{"compound": "Bi4Ag2Se7", "space_group": "#164", "method": "r2SCAN+D4", "density [g cm⁻³]": 7.31, "total DOS at the Fermi energy [per eV per atom]": 0.116}
{"compound": "AlY3C3", "space_group": "#51", "method": "r2SCAN+rVV10", "ΔE_f [eV/atom]": -0.5}
{"compound": "orthorhombic KAs (010)/cubic InP (110) heterojunction", "method": "r2SCAN+rVV10 with HSE06 band edges", "valence band offset of the film with respect to the substrate [eV]": 0.97, "conduction band offset of the film with respect to the substrate [eV]": 0.93}
{"compound": "Mo2SrBaO8", "space_group": "#6", "method": "GGA-PBEsol", "remark": "doubtful", "hole conductivity effective mass (directional harmonic mean) [m_e]": 3.092}
{"compound": "SrScTiPt2", "space_group": "I-4m2", "method": "r²SCAN", "average Bader volume of Sr [Å^3]": 19.2, "average Bader volume of Sc [Å^3]": 11.5, "average Bader volume of Ti [Å^3]": 12.6, "average Bader volume of Pt [Å^3]": 33.6}
{"compound": "Ga2GeBr8", "space_group": "#12", "method": "r2SCAN+rVV10 shifted to the HSE06 gap", "energy at which direct absorption first reaches 1 per micrometre [eV]": 3.92, "calculated E_onset − E_g [eV]": 0.33, "energy at which direct absorption first reaches 10 per micrometre [eV]": 4.06, "589 nm absorption coefficient due to k-conserving transitions [per μm]": 0.00, "maximum theoretical PV efficiency for a 0.5-micrometer-thick absorber (direct absorption only) [%]": 0.1}
{"compound": "MnCo2Ge", "space_group": "#225", "system": "(111) surface, terminated by half a layer of Mn over Co", "method": "r²SCAN", "surface energy γ [J m-2]": 2.4}
{"compound": "SnNi4Y2Ge3", "space_group": "#115", "method": "r²SCAN", "CIELAB lightness L*": 73, "redness (a*)": 1, "b* coordinate in CIELAB colour space": 8, "C*_ab": 8}